Task: estimate the hybrid DFT (HSE06) result for MgRhCuGa [F-43m].
Answer: cell volume 224.8 Å³, number of atoms in the cell 16 and volume per atom 14.05 Å³

Task: estimate the PBE+D3(BJ) result for Li2CaZrO4 [P-3m1].
Answer: cell volume (8 atoms) 103.6 Å³ and volume per atom 12.95 Å³

Task: estimate the hybrid DFT (HSE06) result for Al6Si5 [R-3c, No. 167].
Answer: cell volume (hexagonal axes, 66 atoms) 1264 Å³

Q: What does PET-OMat-S (machine-learned potential) give for Ni2Ru2GeSi3 [Pm, No. 6]?
A: The cell volume is 106.7 Å³ and the number of formula units Z is 1.

Task: estimate the r2SCAN+rVV10 result for Sc6BeBr10 [P-1, No. 2].
Answer: cell volume (17 atoms) 437.9 Å³

Q: What does DFT (r2SCAN) give for FeCuLaSrO5 [Pmmm, No. 47]?
A: The cell volume is 114.5 Å³ and the number of formula units Z is 1.

Q: What does DFT (r2SCAN) give for GaAl6 [R-3m]?
A: The cell volume (hexagonal axes, 21 atoms) is 336.4 Å³ and the volume per atom is 16.02 Å³.

Q: What does hybrid DFT (HSE06) give for Be4ZnSSe4 [I-4m2, No. 119]?
A: The cell volume is 351.7 Å³, the number of formula units Z is 2 and the volume per atom is 17.59 Å³.